Computed values

Calculations on YMoC2 [Pnma] with DFT-r2SCAN yield an Y-site Vzz of -1.72 ×10²¹ V/m², an EFG asymmetry (Y) of 0.39, a Mo-site Vzz of 6.65 ×10²¹ V/m², an EFG asymmetry (Mo) of 0.83, a Mo quadrupolar coupling magnitude of 3.54 MHz and a highest nuclear quadrupole resonance frequency of molybdenum of 0.961 MHz.